Calculated properties

| formula | symmetry | method | result |
|---|---|---|---|
| Ta2Ba3N5F2 | I4/mmm, no. 139 | r2SCAN meta-GGA | Im ε_inter at ħω = 0.5 eV 0.15; Im ε_inter at ħω = 0.75 eV 0.12; Im ε_inter at ħω = 1 eV 0.77; Im ε_inter at ħω = 1.25 eV 0.23; Im ε_inter at ħω = 1.5 eV 0.44; Im ε_inter at ħω = 2 eV 1.5 |
| Ga2Co2SrB | P4/mmm, no. 123 | r2SCAN meta-GGA | Im ε_inter at ħω = 0.5 eV 37; Im ε_inter at ħω = 0.75 eV 29; Im ε_inter at ħω = 1 eV 33; Im ε_inter at ħω = 1.25 eV 15; Im ε_inter at ħω = 1.5 eV 11; Im ε_inter at ħω = 2 eV 9.9 |
| ZrNbMo14 | Cmmm | r2SCAN meta-GGA | Im ε_inter at ħω = 0.5 eV 59; Im ε_inter at ħω = 0.75 eV 34; Im ε_inter at ħω = 1 eV 34; Im ε_inter at ħω = 1.25 eV 37; Im ε_inter at ħω = 1.5 eV 34; Im ε_inter at ħω = 2 eV 30 |
| GaTaZr | Ima2, no. 46 | r2SCAN meta-GGA | Im ε_inter at ħω = 3 eV 15; Im ε_inter at ħω = 5 eV 9.9 |
| CoTaB3 | Cmcm, no. 63 | r2SCAN meta-GGA | Im ε_inter at ħω = 3 eV 17; Im ε_inter at ħω = 5 eV 12 |
| LiPd2Tl | I4/mmm | r2SCAN meta-GGA | Im ε_inter at ħω = 3 eV 8.8; Im ε_inter at ħω = 5 eV 5.7 |
| Y2CaS3 | Immm, no. 71 | r2SCAN meta-GGA | Im ε_inter at ħω = 0.5 eV 12; Im ε_inter at ħω = 0.75 eV 22; Im ε_inter at ħω = 1 eV 8.7; Im ε_inter at ħω = 1.25 eV 3.2; Im ε_inter at ħω = 1.5 eV 1.7; Im ε_inter at ħω = 2 eV 0.94 |
| Ca2Pd2Cu | Fdd2 | r2SCAN meta-GGA | Im ε_inter at ħω = 0.5 eV 68; Im ε_inter at ħω = 0.75 eV 45; Im ε_inter at ħω = 1 eV 30; Im ε_inter at ħω = 1.25 eV 23; Im ε_inter at ħω = 1.5 eV 15; Im ε_inter at ħω = 2 eV 11 |
| Pd2Cu2AgAu2 | C2/m | r2SCAN meta-GGA | Im ε_inter at ħω = 0.5 eV 81; Im ε_inter at ħω = 0.75 eV 34; Im ε_inter at ħω = 1 eV 21; Im ε_inter at ħω = 1.25 eV 19; Im ε_inter at ħω = 1.5 eV 18; Im ε_inter at ħω = 2 eV 14 |
| Ni2YCa | Amm2, no. 38 | r2SCAN meta-GGA | Im ε_inter at ħω = 0.5 eV 47; Im ε_inter at ħω = 0.75 eV 36; Im ε_inter at ħω = 1 eV 27; Im ε_inter at ħω = 1.25 eV 28; Im ε_inter at ħω = 1.5 eV 24; Im ε_inter at ħω = 2 eV 16 |
| NbCuZn | I4mm | r2SCAN meta-GGA | Im ε_inter at ħω = 0.5 eV 112; Im ε_inter at ħω = 0.75 eV 51; Im ε_inter at ħω = 1 eV 26; Im ε_inter at ħω = 1.25 eV 17; Im ε_inter at ħω = 1.5 eV 13; Im ε_inter at ħω = 2 eV 9.9 |
| Mg8ZnIn5 | I-4 | r2SCAN meta-GGA | Im ε_inter at ħω = 3 eV 5.6; Im ε_inter at ħω = 5 eV 1.2 |